{"compound": "Y2Ir2Ga3", "space_group": "C2/m", "method": "r²SCAN", "hull distance [meV atom⁻¹]": 39, "energy of cohesion [eV atom⁻¹]": 5.29, "total DOS at the Fermi energy [per eV per atom]": 0.44, "Sommerfeld constant without mass enhancement [mJ/(mol K²)]": 7.35, "density [g cm⁻³]": 9.72, "formation energy with SOC [eV atom⁻¹]": -0.849}
{"compound": "Co4Eu2GeSi3", "space_group": "P4mm", "method": "r²SCAN", "hull distance [meV atom⁻¹]": 7, "energy of cohesion [eV atom⁻¹]": 4.65, "total DOS at the Fermi energy [per eV per atom]": 0.59, "Sommerfeld constant without mass enhancement [mJ/(mol K²)]": 13.9, "density [g cm⁻³]": 7.44}
{"compound": "Ag4Sb3Te8", "space_group": "C2/m", "method": "r2SCAN+rVV10", "hull distance [meV atom⁻¹]": 69, "energy of cohesion [eV atom⁻¹]": 2.77, "total DOS at the Fermi energy [per eV per atom]": 0.40, "Sommerfeld constant without mass enhancement [mJ/(mol K²)]": 14.2, "density [g cm⁻³]": 7.12, "formation energy with SOC [eV atom⁻¹]": -0.027}
{"compound": "Pd3TaTi2", "space_group": "Cmmm", "method": "r²SCAN", "hull distance [meV atom⁻¹]": 85, "energy of cohesion [eV atom⁻¹]": 5.37, "total DOS at the Fermi energy [per eV per atom]": 0.78, "Sommerfeld constant without mass enhancement [mJ/(mol K²)]": 11.04, "density [g cm⁻³]": 10.57, "formation energy with SOC [eV atom⁻¹]": -0.429}
{"compound": "SrLa5In6", "space_group": "Immm", "method": "r²SCAN", "hull distance [meV atom⁻¹]": 27, "energy of cohesion [eV atom⁻¹]": 3.60, "total DOS at the Fermi energy [per eV per atom]": 0.59, "Sommerfeld constant without mass enhancement [mJ/(mol K²)]": 16.8, "density [g cm⁻³]": 6.49}
{"compound": "C2InSc4Si", "space_group": "P-6m2", "method": "r²SCAN", "hull distance [meV atom⁻¹]": 79, "energy of cohesion [eV atom⁻¹]": 5.46, "total DOS at the Fermi energy [per eV per atom]": 0.34, "Sommerfeld constant without mass enhancement [mJ/(mol K²)]": 6.32, "density [g cm⁻³]": 4.12}
{"compound": "BaIn2SrZn2", "space_group": "P-3m1", "method": "r²SCAN", "hull distance [meV atom⁻¹]": 34, "energy of cohesion [eV atom⁻¹]": 2.36, "total DOS at the Fermi energy [per eV per atom]": 0.37, "Sommerfeld constant without mass enhancement [mJ/(mol K²)]": 5.22, "density [g cm⁻³]": 5.58}
{"compound": "Ir2MoZn2", "space_group": "Cmmm", "method": "r²SCAN", "hull distance [meV atom⁻¹]": 73, "energy of cohesion [eV atom⁻¹]": 4.81, "total DOS at the Fermi energy [per eV per atom]": 0.44, "Sommerfeld constant without mass enhancement [mJ/(mol K²)]": 5.15, "density [g cm⁻³]": 13.72, "formation energy with SOC [eV atom⁻¹]": -0.239}